[DFT (r2SCAN)] Fe3Ni2Pd2 [Cmmm]: size of the Pd NMR quadrupolar coupling C_Q = 57.5 MHz, highest ν_NQR(Pd) = 17.1 MHz